Calculated properties

We ran SevenNet-0 (machine-learned potential) on L12 Rh3V and found that its unit-cell volume is 55.58 Å³ and its number of formula units Z is 1. When ScNO4 [I-4, No. 82] is calculated with PBEsol, the unit-cell volume (12 atoms) is 119.8 Å³. We ran r2SCAN+D3(BJ) on SnTiS2Te2 [P3m1, No. 156] and found that its unit-cell volume (6 atoms) is 154.5 Å³ and its volume per atom is 25.75 Å³. We ran SevenNet-0 (machine-learned potential) on cubic trilithium antimonide and found that its unit-cell volume is 280.3 Å³ and its number of formula units Z is 4. When Y3Sc3RuTe2 [P-62m] is calculated with r2SCAN, the unit-cell volume (Z = 1) is 221.5 Å³ and the volume per atom is 24.61 Å³. When aluminium antimonate (AlSbO4) [P-421m, No. 113] is calculated with r2SCAN, the unit-cell volume is 122.6 Å³ and the number of atoms in the cell is 12. We ran PBE on CdCoLa4 [F-43m, No. 216] and found that its unit-cell volume (Z = 16) is 2816 Å³. When Fe5AlSi4 [P4/mmm] is calculated with r2SCAN, the unit-cell volume is 103.6 Å³ and the number of atoms in the cell is 10. When ZrTi2Te6 [P-31m] is calculated with rVV10, the unit-cell volume is 262.5 Å³, the number of formula units Z is 1 and the volume per atom is 29.17 Å³. We ran PET-OMat-S (machine-learned potential) on YCaSe2 [Imma, No. 74] and found that its unit-cell volume (Z = 8) is 797.7 Å³. We ran Stillinger-Weber (force field) on Hg3SeTe2 [C2221, No. 20] and found that its unit-cell volume is 762.2 Å³ and its number of atoms in the cell is 24. We ran PBE on AlAgRhRu [F-43m, No. 216] and found that its unit-cell volume is 236.3 Å³ and its number of atoms in the cell is 16. When Re2PdO8 [C2, No. 5] is calculated with vdW-DF3-opt2, the unit-cell volume (22 atoms) is 343.2 Å³. When perovskite CaZrS3 [Pnma] is calculated with r2SCAN, the unit-cell volume (20 atoms) is 445.2 Å³. We ran sX-LDA on Cs2O8IBr [I-4m2, No. 119] and found that its unit-cell volume is 458.6 Å³, its number of atoms in the cell is 24 and its volume per atom is 19.11 Å³. We ran r2SCAN on SnAl2ZnN4 [P-42m, No. 111] and found that its unit-cell volume (8 atoms) is 94.56 Å³ and its volume per atom is 11.82 Å³. We ran r2SCAN+rVV10+SOC on PbAg2GeCl6 [R3, No. 146] and found that its unit-cell volume (hexagonal axes) is 791.3 Å³, its number of atoms in the cell is 30 and its volume per atom is 26.38 Å³. When HfZrSi4 [P-1] is calculated with PET-OMAD-S (machine-learned potential), the unit-cell volume is 193.2 Å³, the number of atoms in the cell is 12 and the volume per atom is 16.10 Å³. We ran r2SCAN+rVV10 on Ga4Ti2Y [I4/mmm, No. 139] and found that its unit-cell volume is 245.0 Å³ and its number of formula units Z is 2. We ran PBEsol on Sc2O2Te [I4/mmm, No. 139] and found that its unit-cell volume (10 atoms) is 158.5 Å³ and its volume per atom is 15.85 Å³. We ran PBEsol on TaTiC2 [R-3m, No. 166] and found that its unit-cell volume (hexagonal axes) is 125.7 Å³ and its number of atoms in the cell is 12. We ran PBEsol on Ru2NiSi2 [P3m1] and found that its unit-cell volume (Z = 2) is 141.8 Å³ and its volume per atom is 14.18 Å³. We ran PET-OMAD-S+D3(BJ) (machine-learned potential) on CaSr2BaS4 [Cmmm, No. 65] and found that its unit-cell volume is 411.8 Å³, its number of formula units Z is 2 and its volume per atom is 25.74 Å³. We ran rev-vdW-DF2 on SnIn2 [P-3m1, No. 164] and found that its unit-cell volume (Z = 1) is 81.54 Å³ and its volume per atom is 27.18 Å³.